First-principles data

ordered MgSe0.4Te0.6 (#119) by SevenNet-0 (machine-learned potential) => cell volume (20 atoms) 625.3 Å³